DFT results

Calculations on PdPt2NiGe2 in P3m1 with DFT (LDA) yield a unit cell volume of 87.09 Å³, a number of formula units Z of 1 and a volume per atom of 14.51 Å³.

Calculations on the potassium barium iridium oxide K2BaIrO4 in I-4m2, no. 119 with DFT-r2SCAN yield a unit cell volume (16 atoms) of 281.5 Å³.